{"formula": "FeCo7Ni2", "sg": "P-1", "xc": "r2SCAN meta-GGA", "partial DOS of Fe 3d states at EF per eV and Fe atom": 0.44, "partial DOS of Co 3d states at EF per eV and Co atom": 0.82, "partial DOS of Ni 3d states at EF per eV and Ni atom": 0.75}
{"formula": "hexagonal GaNiCr4C2", "sg": "P-6m2", "case": "+1.5% [11-20] uniaxial strain", "xc": "r2SCAN+rVV10", "calculated E_gap [eV]": 0.00}